Task: estimate the r²SCAN+rVV10 result for SrF2 (111) (fluorite structure) with a W (110) overlayer (remark: this method failed a lab check: a work of adhesion's change between two substrates).
Answer: work of separation W_sep 0.58 J/m², work of adhesion Wad (at most 2γ_metal) 0.58 J/m² and contact angle 148 degrees

Q: What does r²SCAN give for the calcium yttrium phosphide Ca3Y2P4 (#63)?
A: The theoretical energy band gap is 0.79 eV.

Task: estimate the SevenNet-0 (machine-learned potential) result for Ru2CoCuAl2 (P4/mmm).
Answer: lowest ω_opt(Γ) (< 0 if imaginary) 104.8 1/cm

Task: estimate the r²SCAN result for the lanthanum cobalt nickel silicide La2CoNi3Si4 (#115).
Answer: shear modulus μ 72.8 GPa, Young's modulus E 182 GPa, lateral contraction ratio ν 0.25, density ρ 6.37 g cm⁻³, bulk modulus −V(∂P/∂V) 121 GPa and universal anisotropy index A^U 0.36